monoclinic CdHg3O4 (space group Pm, #6), +1% (010) biaxial strain by LDA => energy relative to the unstrained cell 1.335 meV/atom, mean in-plane stress, positive in tension 1.393 GPa
monoclinic BiO4Y (space group P2/c, #13), Cr_Bi by r2SCAN with HSE06 band edges (remark: further charges may be stable) => unpaired electrons (charge +1) 0.00, unpaired electrons (charge 0) 1
orthorhombic O2Rb2SSn (space group Cmcm, #63) by HSE06 => calculated least direct gap 3.47 eV
tetragonal Mn2O4Zn (space group I4_1/a, #88) by r2SCAN+U => elastic constant (C11) 260 GPa, elastic constant (C12) 111 GPa, elastic constant (C13) 145 GPa, elastic constant (C33) 237 GPa, elastic constant (C44) 85.8 GPa, elastic constant (C66) 28.7 GPa
rhombohedral Ba2LaO6Ta (space group R-3, #148), S_O, on 1 of 18 sublattice sites by HSE06 => lattice constant a 6.140 Å, lattice constant c 15.07 Å, mean distance from the doped site to its nearest neighbour 2.556 Å, change in volume per atom 3.416 %
orthorhombic BaK2MgSb2 (space group Pmc2_1, #26) by r2SCAN+rVV10 => quadrupole coupling size (Mg) 3.74 MHz, highest NQR line (Mg) 1.09 MHz
hexagonal CGeTiV (space group P6_3mc, #186) by r2SCAN => unscreened plasma energy of free electrons 4.37 eV, least unscreened plasma energy over polarisations 3.74 eV, lowest plasmon 18.56 eV, sunlight absorbed by an opaque piece 46 %, daylight through a 10 nm film 24 %, width of hyperbolic range 0.00 eV
HfZr2Co (space group Cmc21) by r2SCAN+rVV10 => formation energy -0.15 eV per atom
HfTi2NiPd3As4 (space group Pm) by r2SCAN (remark: metallic, and in good metals electrons carry most of the heat) => bulk over shear modulus 2.53, longitudinal sound speed 4.95 km/s, transverse sound speed 2.52 km/s, mean sound speed 2.83 km/s, Debye temperature 330 K, minimum lattice thermal conductivity 0.86 W/(m K)
La2Mo2C3 (space group P21/c) by r2SCAN => formation energy -0.29 eV per atom
amorphous La2Si2O7, Si on O's site by HSE06 (remark: this method missed its lab check; a learned potential made the glass; often inside a band) => standard deviation over sites of the vertical level above valence band (charge 0 to -1) 0.16 eV
Mg3Se2S (space group Cc), F on S's site, in the growth that favours it most by r2SCAN+rVV10 with HSE06 band edges => formation energy with Fermi level in mid gap 0.80 eV
Co2CrS4 (space group Imma) by r2SCAN => nearest neighbours (Co–S) 2.25 Å, nearest neighbours (Cr–S) 2.37 Å
triclinic Mo2N7Sr5 (space group P-1, #2), V_Sr, site multiplicity 2, Wyckoff letter i, coordinates 0.1, 0.21, 0.42 by r2SCAN with HSE06 band edges (remark: further charges may be stable) => zero phonon line (electron capture at charge -1) 1.08 eV, relaxation energy (electron capture at charge -1) 0.45 eV, mean phonon energy (electron capture at charge -1) 71 meV, lower bound on the Huang Rhys factor (electron capture at charge -1) 6.3, classical barrier to nonradiative capture (electron capture at charge -1) 0.22 eV, emission peak if radiative (electron capture at charge -1) 0.63 eV
alpha-ZnP2 (space group P43212), (101) surface, ending in ZnP over P, from the bulk band edges by r2SCAN => surface ionization energy 5.52 eV
orthorhombic Ca2SnZn2 (space group Immm, #71) by r2SCAN => permittivity at 633 nm (ε1) -12, permittivity at 633 nm (ε2) 21